## rhombohedral IrMg3O6 (R-3, No. 148)
r2SCANh results
volume of the unit cell (hexagonal axes, Z = 6): 643.8 Å³
volume per atom: 10.73 Å³

## GeSc2Se2S2 (Imm2)
PET-OMAD-S (machine-learned potential) results
volume of the unit cell: 298.5 Å³
number of formula units Z: 2
volume per atom: 21.32 Å³

## orthorhombic P3N3Br3F3 (Cmc21, No. 36)
r2SCAN+rVV10 results
cell volume: 945.1 Å³
number of atoms in the cell: 48

## delafossite AlCuO2 (R-3m, No. 166)
revPBE results
unit cell volume (hexagonal axes, 12 atoms): 125.5 Å³

## rhombohedral ZnCuTeI (R3m, No. 160)
PBE results
unit-cell volume (hexagonal axes, Z = 3): 348.7 Å³

## triclinic SnSi5C6 (P1, No. 1)
r²SCAN results
cell volume V (Z = 1): 140.0 Å³

## cubic OsReTa2 (Fm-3m, No. 225)
r²SCAN results
cell volume (Z = 4): 256.5 Å³

## TlGaSSe (P-6m2)
LDA results
unit cell volume: 199.1 Å³
number of atoms in the cell: 8
volume per atom: 24.89 Å³

## tetragonal TaRuPb2O6 (P4/mmm, No. 123)
PBEsol results
unit-cell volume: 127.3 Å³
number of atoms in the cell: 10

## orthorhombic Mg2Ca10Ba (Fmmm, No. 69)
r²SCAN results
unit-cell volume: 2215 Å³
number of atoms in the cell: 52
volume per atom: 42.60 Å³

## monoclinic MnTl2Cl4 (P21/m, No. 11)
r2SCAN+U+rVV10 results
cell volume (14 atoms): 402.5 Å³

## rhombohedral AlIn2ScN4 (R-3m, No. 166)
LDA results
cell volume V (hexagonal axes): 264.6 Å³
number of formula units Z: 3

## hexagonal Nb5MoN6 (P-6m2, No. 187)
MACE-MPA-0 (machine-learned potential) results
unit cell volume: 129.2 Å³
number of atoms in the cell: 12

## monoclinic Cr3S4
r²SCAN results
conventional cell volume (Z = 2): 234.9 Å³
volume per atom: 16.78 Å³

## orthorhombic ScLaGe2 (Pnma, No. 62)
r²SCAN results
cell volume (16 atoms): 374.7 Å³

## tetragonal CuRh (P4mm, No. 99)
HSE06 results
unit cell volume (6 atoms): 77.16 Å³

## CaSnO3 (P4/mbm)
PBEsol results
cell volume V (Z = 2): 126.0 Å³

## orthorhombic MoVTiB2 (Pmc21, No. 26)
r²SCAN results
cell volume V: 108.6 Å³
number of atoms in the cell: 10

## rhombohedral TiYO3 (R3c, No. 161)
LDA results
unit-cell volume (hexagonal axes, 30 atoms): 340.7 Å³

## triclinic Cd2SSe (P1, No. 1)
LDA results
unit cell volume: 207.5 Å³
number of atoms in the cell: 8
volume per atom: 25.93 Å³

## triclinic PbSnCu8Pt6 (P-1, No. 2)
r²SCAN results
cell volume: 229.4 Å³
number of formula units Z: 1
volume per atom: 14.34 Å³

## trigonal ZnMnBa2O2SeS (P3m1, No. 156)
r²SCAN results
unit cell volume: 363.5 Å³
number of formula units Z: 2

## monoclinic Hg2Ge2P3As (C2, No. 5)
LDA results
cell volume: 355.2 Å³
number of formula units Z: 2

## tetragonal Ir8ReMn (P4/m, No. 83)
HSE06 results
unit cell volume: 141.0 Å³
number of formula units Z: 1

## cubic Ca3PBi (Pm-3m, No. 221)
PET-OMat-S (machine-learned potential) results
conventional cell volume (5 atoms): 159.7 Å³
volume per atom: 31.94 Å³

## cubic TaHf3CN3 (Pm-3m, No. 221)
LDA results
volume of the conventional unit cell (Z = 1): 88.76 Å³

## monoclinic ZnCu2SiTeS3 (Cm, No. 8)
r2SCAN+rVV10 results
unit cell volume (Z = 2): 313.3 Å³

## SnSeTe (C2/m)
PBEsol results
unit cell volume (12 atoms): 328.3 Å³
volume per atom: 27.36 Å³

## monoclinic NiCu2SiS3Te (Cm, No. 8)
PET-OMat-S (machine-learned potential) results
unit cell volume (16 atoms): 304.5 Å³

## Y3GeC (Pm-3m)
PBEsol results
unit cell volume: 108.0 Å³
number of atoms in the cell: 5
volume per atom: 21.61 Å³

## PtSn4 (Ccce)
r²SCAN results
unit cell volume: 479.9 Å³
number of formula units Z: 4

## monoclinic Pb3Rb2Te5 (C2/m, No. 12)
HSE06 results
conventional cell volume: 832.4 Å³
number of atoms in the cell: 20